Calculated properties

Ni5Pt4 in I4/mmm was studied in PBEsol (remark: doubtful), where its magnetic moment equals 4.40 μB/formula unit.

BaGa2Te4 in I422 was studied in r2SCAN+rVV10, where its magnetic moment equals 0.00 μB per formula unit.

Cl5FRb2Tc in I4mm was studied in r2SCAN+rVV10, where its total magnetic moment equals 0.00 μB/formula unit.

In2PtSe2Te2 in P3m1 was studied in r2SCAN+rVV10, where its total magnetization per formula unit equals 0.00 Bohr magnetons.

Within r2SCAN, Mg3N4Sc2 in P-3m1 is found to have a total spin moment of 0.00 μB per formula unit.

Within r2SCAN, HfMoO6W in P312 (remark: another spin order may be lower) is found to have a net magnetisation of 2.00 μB per formula unit.

CaP (calcium monophosphide) in P-62m was studied in r2SCAN, where its total magnetic moment per formula unit equals 0.00 μB.

CsIrO8S2 in R-3 was studied in HSE06, where its net magnetic moment equals 0.00 μB/formula unit.

K2La2Zn13 in R-3m was studied in r2SCAN+rVV10, where its total magnetic moment equals 0.00 μB/formula unit.

Y3TaCo8 in R3m was studied in LDA, where its total magnetic moment per formula unit equals 0.02 μB.

Within HISS, Co4FeGa2Zn in P4/mmm (remark: another spin order may be lower) is found to have a total magnetization per formula unit of 9.14 Bohr magnetons.

HfO8TiV2 in Immm was studied in PBE (remark: another spin order may be lower), where its total spin moment equals 2.00 μB per formula unit.

NiCr2O7 (nickel(II) dichromate) in C2/c was studied in r2SCAN+U, where its net moment per formula unit equals 0.00 μB.

Within HSE06+D3, Bi2O3 (bismuth trioxide) in P4/nmm is found to have a net magnetic moment of 0.00 μB per formula unit.

Within r2SCAN, Co2Rh3 in C2/m is found to have a magnetic moment per formula unit of 6.18 μB.

Rb2InWF6 in Fm-3m was studied in r2SCAN+U, where its total spin moment equals 0.00 μB/formula unit.